Crystal & Symmetry & Functional & Result \\
\hline
SnCuP & R3m, #160 & HSE06+D3 & magnetic moment per atom 0.00 μB per atom \\
IrFe8 & I4/mmm, #139 & DFT (r2SCAN) & average atomic basin volume of iron from Bader analysis 11.5 Å³; average atomic basin volume of iridium from Bader analysis 18.0 Å³ \\